1. MoAl4 [Cm]: PBEsol bulk elastic modulus 118 GPa
2. Sc3CoGa3Ge2 [P-62m]: r2SCAN bulk elastic modulus 107 GPa
3. HoCoC [P42/mmc]: r2SCAN bulk elastic modulus 141 GPa
4. Nb2IrAl3 [P63/mmc]: r2SCAN bulk elastic modulus 186 GPa
5. Ir5In2B4 [Cm]: r2SCAN bulk elastic modulus 212 GPa
6. Ta2CoAl8 [P4/mmm]: r2SCAN bulk elastic modulus 138 GPa
7. LaAg2O4 [C2/c]: r2SCAN bulk elastic modulus 134 GPa
8. NiTe7O15 [P1]: r2SCAN+rVV10 bulk elastic modulus 33 GPa
9. CuCo11O16 [P2/m]: r2SCAN+U bulk elastic modulus 216 GPa
10. Na3SbTe3 [P213]: r2SCAN+rVV10 bulk elastic modulus 18 GPa